crystal & symmetry & case & theory & remark & result \\
\hline
ZnWN2 & P63/mmc & - & r²SCAN + spin-orbit coupling & - & spin splitting of the valence band 0.00 meV; valence-band spin-splitting constant 0.00 eV Å; spin splitting of the conduction band 0.00 meV; spin-splitting parameter α of the conduction band 0.00 eV Å \\
non-crystalline Ta0.41Zr0.29Hf0.24Y0.06O2.17 & - & - & r²SCAN with HSE06's shift & a learned potential made the glass & calculated Tauc-plot optical bandgap 4.803 eV; n (λ = 633 nm) 2.147 \\
YNiAl & P-62m & - & DFT (r2SCAN) & - & L* 79; CIELAB a* (+ red, − green) -3; b* 1; CIELAB chroma C* 3 \\
film of CaO(100) on Si(111), coincidence cell 2 & - & - & r²SCAN+rVV10 with HSE06 band edges & - & valence-band offset (film minus the substrate) -4.15 eV; conduction-band offset (film minus the substrate) 0.0461 eV \\
Y3Cu3Sb4 & I-43d & Sb interstitial & hybrid DFT (HSE06) & further charges may be stable & trap level Et − Ev (+1/0) 0.63 eV; trap depth Ec − Et (+1/0) 0.00 eV \\
ZnInGaTe4 & I-4 & p-type conduction & r²SCAN + spin-orbit coupling & - & Seebeck coefficient S at T = 900 K and doping concentration 1e+18 cm⁻³ 636 uV/K; Seebeck coefficient S at T = 900 K and doping concentration 1e+19 cm⁻³ 442 uV/K; Seebeck coefficient S at T = 900 K and doping concentration 1e+20 cm⁻³ 255 uV/K; Seebeck coefficient S at T = 900 K and doping concentration 1e+21 cm⁻³ 102 uV/K \\
CaMgAu & Pnma & - & DFT (r2SCAN) & - & DOS at EF with SOC 0.48 per eV per atom \\
CaNiRuGe2 & I-4m2 & - & DFT (r2SCAN) & - & Ca 3d partial density of states at the Fermi level per eV per Ca atom 0.21; Ni 3d partial density of states at the Fermi level per eV per Ni atom 0.25; Ru 4d partial density of states at the Fermi level per eV per Ru atom 0.52; Ge 4s partial density of states at the Fermi level per eV per Ge atom 0.035; Ge 4p partial density of states at the Fermi level per eV per Ge atom 0.19 \\
NaCrGe2O6 & C2/c & - & r²SCAN + spin-orbit coupling & - & μ_orb of Cr (spins ∥ b) -0.029 μB \\
K4ZnP2S8 & P-1 & - & r²SCAN + spin-orbit coupling & - & spin splitting of the valence band 0.00 meV; valence-band spin-splitting constant 0.00 eV Å; spin splitting of the conduction band 0.00 meV; spin-splitting parameter α of the conduction band 0.00 eV Å \\
CaPd5In2 & I4/mmm & - & DFT (r2SCAN) & - & distance between the nearest palladium and indium atoms 2.73 Å; distance between the nearest calcium and palladium atoms 2.94 Å; minimum Pd–Pd interatomic distance 2.94 Å \\
Ca2MnO3 & I4/mmm & - & r²SCAN+U & - & second-order elastic constant C11 224 GPa; second-order elastic constant C12 72.0 GPa; second-order elastic constant C13 74.5 GPa; second-order elastic constant C33 239 GPa; second-order elastic constant C44 80.2 GPa; second-order elastic constant C66 80.9 GPa \\
MgIn8Ga2 & Cmmm & - & DFT (r2SCAN) & - & width of the photon-energy range with hyperbolic dispersion 0.00 eV; average interband ε₂ between 800 and 2500 nm 92 \\
In2O3 & R-3 & +0.75% shear strain between [11-20] and [1-100] & DFT (r2SCAN) & - & static dielectric constant κ 11.3 \\
RaSrCaSeO6 & F-43m & - & DFT (r2SCAN) & - & average Bader volume of Ra 23.6 Å^3; average Bader volume of Sr 17.5 Å^3; average Bader volume of Ca 10.8 Å^3; average Bader volume of Se 6.3 Å^3; average Bader volume of O 13.1 Å^3 \\
KSi2P3 & C2/c & - & DFT (r2SCAN) & - & second-order elastic constant C11 81.1 GPa; second-order elastic constant C12 56.5 GPa; second-order elastic constant C13 21.7 GPa; second-order elastic constant C22 81.1 GPa; second-order elastic constant C23 21.6 GPa; second-order elastic constant C33 66.4 GPa \\